Calculated properties

TiVIn2 [P4/mmm]; r2SCAN; CIELAB lightness L* 76; a* value -1; b* 4; chroma C* 4
Ti₅Nb₂Mo₂ [C2/m]; r2SCAN; CIELAB lightness L* 79; a* value 2; b* 2; chroma C* 3
CaLaAu2 [Fm-3m]; r2SCAN; CIELAB lightness L* 82; a* value -6; b* 41; chroma C* 42
Mg₃Rh₅Si₆ [Pmmn]; r2SCAN; CIELAB lightness L* 76; a* value 4; b* 3; chroma C* 5
Hf₂In₅ [P4/mbm]; r2SCAN; CIELAB lightness L* 79; a* value -2; b* 2; chroma C* 3
ZrPdZn [P-62m]; r2SCAN; CIELAB lightness L* 80; a* value 0.00; b* 3; chroma C* 3
SrPd₂AsP [I4/mmm]; r2SCAN; CIELAB lightness L* 73; a* value -1; b* 11; chroma C* 11
Ag₂SnTe₃ [Imm2]; r²SCAN+rVV10; CIELAB lightness L* 59; a* value 1; b* -7; chroma C* 8
AcZn₂AlSi [Imm2]; r2SCAN; CIELAB lightness L* 79; a* value 1; b* -5; chroma C* 5
TiNi₂Cu [I4/mmm]; r2SCAN; CIELAB lightness L* 80; a* value 0.00; b* 0.00; chroma C* 1
MoNiAs₂ [P6₃/mmc]; r2SCAN; CIELAB lightness L* 77; a* value -3; b* 3; chroma C* 4
TaNbNiP [P21/m]; r2SCAN; CIELAB lightness L* 77; a* value 1; b* 2; chroma C* 2
BaPdCuSn2 [I-4m2]; r2SCAN; CIELAB lightness L* 72; a* value 2; b* 0.00; chroma C* 2
CrCo₂Os [Cmcm]; r2SCAN; CIELAB lightness L* 86; a* value 0.00; b* 1; chroma C* 1
Ni₃RhSe₄ [P-43m]; r2SCAN; CIELAB lightness L* 78; a* value 3; b* 4; chroma C* 5
Sr₃Al₁₁ [Immm]; r2SCAN; CIELAB lightness L* 84; a* value 0.00; b* -2; chroma C* 2